Simulation summary

At the r²SCAN+rVV10 shifted to the HSE06 gap level, InSbSe₅Sr₂ (Cmc2₁, No. 36) shows a static refractive index n(0) of 2.88, a high-frequency dielectric constant ε∞ of 8.32, an index of refraction n for 589 nm light of 3.45, a Δn (long-wavelength limit) of 0.255, a birefringence at 589 nm of 0.534 and a direct absorption onset at α = 1 μm⁻¹ of 2.12 eV.